Computed values

C8H12Br2O (space group P-1) | r²SCAN+rVV10 | conventional cell volume (Z = 2) 433.3 Å³ | volume per atom 9.420 Å³
KAlSeS (space group Cc) | DFT-PBE | unit-cell volume 444.8 Å³ | number of formula units Z 4
BP (space group P6_3/mmc) | rev-vdW-DF2 | unit cell volume (Z = 2) 63.65 Å³ | volume per atom 15.91 Å³
CrB (space group I4_1/amd) | DFT-r2SCAN | cell volume (16 atoms) 163.2 Å³ | volume per atom 10.20 Å³